{"formula": "Ag4USe5", "sg": "I4/m", "xc": "r2SCAN", "hull distance [meV/atom]": 23, "cohesive energy (E_coh) [eV atom⁻¹]": 3.51, "DOS(EF) [per eV per atom]": 0.32, "bare electronic specific heat coefficient γ [mJ/(mol K²)]": 7.4, "calculated density [g/cm^3]": 7.91, "ΔHf (incl. SOC) [eV atom⁻¹]": -0.560}
{"formula": "La5SbP4", "sg": "C2/m", "xc": "r2SCAN+rVV10", "hull distance [meV/atom]": 27, "cohesive energy (E_coh) [eV atom⁻¹]": 5.54, "DOS(EF) [per eV per atom]": 0.05, "bare electronic specific heat coefficient γ [mJ/(mol K²)]": 1.2, "calculated density [g/cm^3]": 5.38, "ΔHf (incl. SOC) [eV atom⁻¹]": -1.735}
{"formula": "La8CoRuPd2", "sg": "P2/m", "xc": "r2SCAN", "hull distance [meV/atom]": 93, "cohesive energy (E_coh) [eV atom⁻¹]": 4.53, "DOS(EF) [per eV per atom]": 1.05, "bare electronic specific heat coefficient γ [mJ/(mol K²)]": 29.8, "calculated density [g/cm^3]": 6.28}
{"formula": "LaCoAl6", "sg": "P4/mmm", "xc": "r2SCAN", "hull distance [meV/atom]": 59, "cohesive energy (E_coh) [eV atom⁻¹]": 4.15, "DOS(EF) [per eV per atom]": 0.39, "bare electronic specific heat coefficient γ [mJ/(mol K²)]": 7.44, "calculated density [g/cm^3]": 4.03}
{"formula": "Ni4Pt5", "sg": "P1", "xc": "r2SCAN", "hull distance [meV/atom]": 55, "cohesive energy (E_coh) [eV atom⁻¹]": 5.30, "DOS(EF) [per eV per atom]": 0.76, "bare electronic specific heat coefficient γ [mJ/(mol K²)]": 16.20, "calculated density [g/cm^3]": 16.46, "ΔHf (incl. SOC) [eV atom⁻¹]": -0.066}
{"formula": "Ba2RhPt", "sg": "R3m", "xc": "r2SCAN+rVV10", "hull distance [meV/atom]": 22, "cohesive energy (E_coh) [eV atom⁻¹]": 4.61, "DOS(EF) [per eV per atom]": 0.30, "bare electronic specific heat coefficient γ [mJ/(mol K²)]": 2.80, "calculated density [g/cm^3]": 6.55, "ΔHf (incl. SOC) [eV atom⁻¹]": -0.491}
{"formula": "Pt2AgAu", "sg": "R3m", "xc": "r2SCAN", "hull distance [meV/atom]": 37, "cohesive energy (E_coh) [eV atom⁻¹]": 4.42, "DOS(EF) [per eV per atom]": 0.64, "bare electronic specific heat coefficient γ [mJ/(mol K²)]": 6.00, "calculated density [g/cm^3]": 17.84, "ΔHf (incl. SOC) [eV atom⁻¹]": -0.012}
{"formula": "Fe3Co5", "sg": "R-3m", "xc": "r2SCAN", "hull distance [meV/atom]": 19, "cohesive energy (E_coh) [eV atom⁻¹]": 4.85, "DOS(EF) [per eV per atom]": 0.74, "bare electronic specific heat coefficient γ [mJ/(mol K²)]": 14.00, "calculated density [g/cm^3]": 8.50}
{"formula": "HfCo8Zn3", "sg": "P3m1", "xc": "r2SCAN", "hull distance [meV/atom]": 83, "cohesive energy (E_coh) [eV atom⁻¹]": 4.08, "DOS(EF) [per eV per atom]": 0.83, "bare electronic specific heat coefficient γ [mJ/(mol K²)]": 23.5, "calculated density [g/cm^3]": 9.38, "ΔHf (incl. SOC) [eV atom⁻¹]": -0.032}
{"formula": "Yb2C3", "sg": "I-43d", "xc": "r2SCAN", "hull distance [meV/atom]": 25, "cohesive energy (E_coh) [eV atom⁻¹]": 5.70, "DOS(EF) [per eV per atom]": 0.52, "bare electronic specific heat coefficient γ [mJ/(mol K²)]": 6.10, "calculated density [g/cm^3]": 9.36, "ΔHf (incl. SOC) [eV atom⁻¹]": -0.340, "experiment": "density = 9.65 g/cm³ (Pu2C3 type, X-ray density; prepared at 70 kbar, 1300 C, X-ray diffraction)"}
{"formula": "Sc6Se5S", "sg": "C2/m", "xc": "r2SCAN", "hull distance [meV/atom]": 14, "cohesive energy (E_coh) [eV atom⁻¹]": 5.20, "DOS(EF) [per eV per atom]": 0.12, "bare electronic specific heat coefficient γ [mJ/(mol K²)]": 3.5, "calculated density [g/cm^3]": 4.80}
{"formula": "Sr2Mg3Ga2", "sg": "C2/m", "xc": "r2SCAN", "hull distance [meV/atom]": 52, "cohesive energy (E_coh) [eV atom⁻¹]": 2.34, "DOS(EF) [per eV per atom]": 0.50, "bare electronic specific heat coefficient γ [mJ/(mol K²)]": 8.26, "calculated density [g/cm^3]": 3.39}
{"formula": "Mg3Cu2", "sg": "P4/mbm", "xc": "r2SCAN", "hull distance [meV/atom]": 54, "cohesive energy (E_coh) [eV atom⁻¹]": 2.63, "DOS(EF) [per eV per atom]": 0.26, "bare electronic specific heat coefficient γ [mJ/(mol K²)]": 3.10, "calculated density [g/cm^3]": 3.93}
{"formula": "CoNiP", "sg": "Pnma", "xc": "r2SCAN", "hull distance [meV/atom]": 70, "cohesive energy (E_coh) [eV atom⁻¹]": 4.69, "DOS(EF) [per eV per atom]": 0.31, "bare electronic specific heat coefficient γ [mJ/(mol K²)]": 2.19, "calculated density [g/cm^3]": 7.79}
{"formula": "Y3Pt5Si", "sg": "Imma", "xc": "r2SCAN", "hull distance [meV/atom]": 0.0, "cohesive energy (E_coh) [eV atom⁻¹]": 6.34, "DOS(EF) [per eV per atom]": 0.44, "bare electronic specific heat coefficient γ [mJ/(mol K²)]": 9.36, "calculated density [g/cm^3]": 12.41, "ΔHf (incl. SOC) [eV atom⁻¹]": -1.263}
{"formula": "La3PdAg", "sg": "C2/m", "xc": "r2SCAN", "hull distance [meV/atom]": 55, "cohesive energy (E_coh) [eV atom⁻¹]": 4.16, "DOS(EF) [per eV per atom]": 0.96, "bare electronic specific heat coefficient γ [mJ/(mol K²)]": 11.25, "calculated density [g/cm^3]": 6.93}
{"formula": "Cu2NbSe4", "sg": "P-42m", "xc": "r2SCAN+rVV10", "hull distance [meV/atom]": 99, "cohesive energy (E_coh) [eV atom⁻¹]": 4.19, "DOS(EF) [per eV per atom]": 0.59, "bare electronic specific heat coefficient γ [mJ/(mol K²)]": 9.80, "calculated density [g/cm^3]": 5.32}
{"formula": "Li3AmS3", "sg": "R-3", "xc": "r2SCAN", "hull distance [meV/atom]": 32, "cohesive energy (E_coh) [eV atom⁻¹]": 3.93, "DOS(EF) [per eV per atom]": 0.21, "bare electronic specific heat coefficient γ [mJ/(mol K²)]": 3.50, "calculated density [g/cm^3]": 4.26, "ΔHf (incl. SOC) [eV atom⁻¹]": -1.674}
{"formula": "CoNi2Rh", "sg": "Pmm2", "xc": "r2SCAN", "hull distance [meV/atom]": 37, "cohesive energy (E_coh) [eV atom⁻¹]": 4.85, "DOS(EF) [per eV per atom]": 1.00, "bare electronic specific heat coefficient γ [mJ/(mol K²)]": 9.48, "calculated density [g/cm^3]": 10.01}
{"formula": "Ba4RhAgZn2", "sg": "P-6m2", "xc": "r2SCAN+rVV10", "hull distance [meV/atom]": 21, "cohesive energy (E_coh) [eV atom⁻¹]": 2.90, "DOS(EF) [per eV per atom]": 0.68, "bare electronic specific heat coefficient γ [mJ/(mol K²)]": 12.88, "calculated density [g/cm^3]": 4.89}
{"formula": "LiCrH4", "sg": "I4_1/amd", "xc": "r2SCAN", "hull distance [meV/atom]": 34, "cohesive energy (E_coh) [eV atom⁻¹]": 2.55, "DOS(EF) [per eV per atom]": 0.13, "bare electronic specific heat coefficient γ [mJ/(mol K²)]": 1.92, "calculated density [g/cm^3]": 2.55}
{"formula": "Mo4Al3", "sg": "I4/mmm", "xc": "r2SCAN", "hull distance [meV/atom]": 75, "cohesive energy (E_coh) [eV atom⁻¹]": 4.98, "DOS(EF) [per eV per atom]": 0.49, "bare electronic specific heat coefficient γ [mJ/(mol K²)]": 8.12, "calculated density [g/cm^3]": 7.21}
{"formula": "CuAgAu4Zn2", "sg": "R-3m", "xc": "r2SCAN", "hull distance [meV/atom]": 23, "cohesive energy (E_coh) [eV atom⁻¹]": 3.06, "DOS(EF) [per eV per atom]": 0.25, "bare electronic specific heat coefficient γ [mJ/(mol K²)]": 4.72, "calculated density [g/cm^3]": 14.3, "ΔHf (incl. SOC) [eV atom⁻¹]": -0.138}
{"formula": "Nd3Pt7Sb4", "sg": "C2/m", "xc": "r2SCAN", "remark": "4f levels left out", "hull distance [meV/atom]": 19, "DOS(EF) [per eV per atom]": 0.45, "bare electronic specific heat coefficient γ [mJ/(mol K²)]": 15.0, "calculated density [g/cm^3]": 12.97, "ΔHf (incl. SOC) [eV atom⁻¹]": -0.932}